First-principles data

| formula | symmetry | functional | interband ε<sub>2</sub> at 3 eV | interband ε<sub>2</sub> at 5 eV |
|---|---|---|---|---|
| Nb<sub>4</sub>GaSiC<sub>2</sub> | P-6m2 | r²SCAN | 18 | 12 |